U-Ir-Ga compound UIrGa5 [P4/mmm, #123], +1.5% uniaxial deformation along [100] / PBEsol+SOC / electronic DOS in a window of about ±0.2 eV centered on the Fermi energy 0.669 states/eV per atom